Calculated properties

Within PBE+D3(BJ), Nb₅S₈ (C2/m, no. 12) is found to have a unit-cell volume (26 atoms) of 452.2 Å³ and a volume per atom of 17.39 Å³.